According to WC, HfCu2BaS4 in I222, No. 23 (-1.2% uniaxial strain parallel to [100]) has a computed band gap of 1.4 eV. According to HSE06+D3(BJ), CdI2-type SiS2 in P-3m1 has a computed band gap of 2.2 eV.